Calculated properties

According to BLYP, NaAgGaBO$_{4}$ (I$\bar{4}$) has a unit cell volume (16 atoms) of 186.6 Å³.

According to r²SCAN, Cu$_{2}$AuZn (P4/nmm) has a unit cell volume of 107.8 Å³ and a number of atoms in the cell of 8.

According to GGA-PBEsol, InGa$_{4}$As$_{2}$Sb$_{3}$ (I$\bar{4}$m2) has a unit cell volume of 544.8 Å³ and a number of atoms in the cell of 20.

At the LDA level, AlB2-type MgB2 (P6/mmm) shows a unit cell volume (3 atoms) of 27.67 Å³.

According to r²SCAN, Mn$_{2}$V$_{2}$O$_{7}$ (C2/m) has a unit cell volume of 273.6 Å³, a number of atoms in the cell of 22 and a volume per atom of 12.43 Å³.

According to HSE06+D3(BJ), SrCa$_{3}$P$_{2}$ (R$\bar{3}$m) has a unit cell volume (hexagonal axes) of 1239 Å³ and a number of formula units Z of 6.

At the GGA-PBE level, zincblende AlAs shows a unit cell volume (8 atoms) of 188.0 Å³.

According to PET-OMat-S (machine-learned potential), SiO2 (P6322) has a unit cell volume of 194.1 Å³ and a number of atoms in the cell of 12.

According to HSE06+D3, Li$_{2}$TeI$_{6}$ (R$\bar{3}$) has a unit cell volume (hexagonal axes, Z = 3) of 968.2 Å³ and a volume per atom of 35.86 Å³.

At the PET-OMat-S (machine-learned potential) level, SnVN$_{2}$ (R$\bar{3}$m) shows a unit cell volume (hexagonal axes) of 147.4 Å³ and a number of formula units Z of 3.

According to GGA-PBEsol, CuPdAu$_{10}$ (C2/m) has a unit cell volume (Z = 2) of 391.7 Å³.

According to MACE-MPA-0 (machine-learned potential), Zr$_{2}$Si (I4/mcm) has a unit cell volume (12 atoms) of 232.1 Å³.

According to r²SCAN+U+rVV10, LiTi2Cl6 (R3) has a unit cell volume (hexagonal axes, 27 atoms) of 579.7 Å³.

At the r²SCAN level, Sr2NpZrO6 (C2/m) shows a unit cell volume (Z = 2) of 299.0 Å³.

At the r²SCAN level, Nd3Co11B4 (P6/mmm) shows a unit cell volume of 220.3 Å³ and a number of atoms in the cell of 18.

According to r²SCAN, CuZn$_{2}$InSe$_{4}$ (I$\bar{4}$) has a unit cell volume of 378.1 Å³ and a number of atoms in the cell of 16.